Computed values

* Bi6Ti3RuO18 in No. 1: DFT (r2SCAN) energy above hull 6 meV/atom, cohesive energy 4.97 eV/atom, states at Fermi level 0.16 per eV per atom, unenhanced Sommerfeld coefficient 10.6 mJ/(mol K²), density 8.17 g/cm³, formation energy with spin-orbit coupling -1.820 eV/atom
* Cr2GeTe6 in No. 162: r2SCAN+rVV10 energy above hull 62 meV/atom, cohesive energy 3.19 eV/atom, states at Fermi level 0.47 per eV per atom, unenhanced Sommerfeld coefficient 9.90 mJ/(mol K²), density 6.60 g/cm³, formation energy with spin-orbit coupling -0.239 eV/atom
* CaRhSn in No. 62: DFT (r2SCAN) energy above hull 26 meV/atom, cohesive energy 4.32 eV/atom, states at Fermi level 0.58 per eV per atom, unenhanced Sommerfeld coefficient 4.08 mJ/(mol K²), density 6.66 g/cm³, formation energy with spin-orbit coupling -0.722 eV/atom
* TiRu6Al5 in No. 65: DFT (r2SCAN) energy above hull 0.0 meV/atom, cohesive energy 5.80 eV/atom, states at Fermi level 0.75 per eV per atom, unenhanced Sommerfeld coefficient 21.1 mJ/(mol K²), density 8.12 g/cm³
* LaB6 in Pm-3m: DFT (r2SCAN) energy above hull 0.0 meV/atom, cohesive energy 6.50 eV/atom, states at Fermi level 0.11 per eV per atom, unenhanced Sommerfeld coefficient 1.89 mJ/(mol K²), density 4.72 g/cm³; vs experimental value: cohesive energy = 6.249 eV per atom (atomisation enthalpy at 298 K, laser-induced fluorescence), Sommerfeld coefficient = 2.597 mJ/(mol K²) (CaB6 type), density = 4.76 g/cm³
* As16Te3 in No. 166: r2SCAN+rVV10 energy above hull 31 meV/atom, cohesive energy 2.94 eV/atom, states at Fermi level 0.09 per eV per atom, unenhanced Sommerfeld coefficient 4.2 mJ/(mol K²), density 5.89 g/cm³, formation energy with spin-orbit coupling 0.030 eV/atom
* Zr6Cu5Ga in No. 71: DFT (r2SCAN) energy above hull 75 meV/atom, cohesive energy 4.89 eV/atom, states at Fermi level 0.73 per eV per atom, unenhanced Sommerfeld coefficient 20.6 mJ/(mol K²), density 7.34 g/cm³
* TaFe3B2 in No. 191: DFT (r2SCAN) energy above hull 248 meV/atom, cohesive energy 5.89 eV/atom, states at Fermi level 0.45 per eV per atom, unenhanced Sommerfeld coefficient 6.36 mJ/(mol K²), density 10.03 g/cm³, formation energy with spin-orbit coupling -0.171 eV/atom